Calculated properties

Formula	Space group	Case	Functional	Result
Cs2Pd3S4	Fmmm	600 K	r2SCAN+rVV10	lattice thermal conductivity κL in the a direction 2.0 W/(m K); b-direction phonon thermal conductivity kph 2.0 W/(m K); κ_lat (c axis) 0.35 W/(m K)
Ni(VO)2(PO4)2·4H2O	I4/m	300 K	r2SCAN+U	κ_lat (c axis) 4.1 W/(m K)